Computed values

According to r²SCAN+rVV10, BaBiCuTe3 [P21/m] has an E above hull of 31 meV/atom, a crystal binding energy relative to isolated atoms of 3.54 eV per atom, a ρ$_{calc}$ of 6.60 g/cm3 and a DFT+SOC formation energy of -0.763 eV per atom.